Computed values

C<sub>2</sub>La<sub>2</sub>W (#136) was studied in r2SCAN, where its average interband dielectric loss factor ε″ over the 800–2500 nm band equals 30.
Within r2SCAN, C<sub>15</sub>Re<sub>5</sub>Tb<sub>12</sub> (#189) is found to have a shortest C–C distance of 1.35 Å, a distance between the nearest rhenium and carbon atoms of 1.89 Å and a distance between the nearest terbium and carbon atoms of 2.36 Å.
Within r2SCAN+rVV10, Rh(111) on CdF2(110) (fluorite structure) (remark: this method failed a lab check: a work of adhesion's change between two substrates) is found to have a work of separation W<sub>sep</sub> of 1.19 J/m², a work of adhesion (capped at twice the metal surface energy) of 1.19 J/m² and a wetting angle θ of 124 °.
Within r2SCAN, Cu<sub>2</sub>Ni<sub>5</sub>Zn<sub>4</sub> (#2) is found to have a heat of formation of -0.11 eV per atom.